First-principles data

[Boltzmann equation in the hybrid HSE06] copper scandium oxide (Cu3ScO6) [Cmmm] (remark: without scattering by spins, k-mesh untested): HSE06 Boltzmann-transport lattice thermal conductivity anisotropy (highest/lowest direction) at room temperature = 1.14, HSE06-BTE phonon thermal conductivity at room temperature, minimised over all directions = 9.89 W/(m·K), mean phonon thermal conductivity at room temperature from Boltzmann transport with the HSE06 hybrid functional = 10.69 W/(m·K)
[Boltzmann equation in the hybrid HSE06] lithium calcium iron nitride (LiCa2FeN2) [P42/mnm] (remark: without scattering by spins): HSE06 Boltzmann-transport lattice thermal conductivity anisotropy (highest/lowest direction) at room temperature = 1.24, HSE06-BTE phonon thermal conductivity at room temperature, minimised over all directions = 7.03 W/(m·K), Tr(κph)/3 at room temperature at the HSE06 level = 8.15 W/(m·K)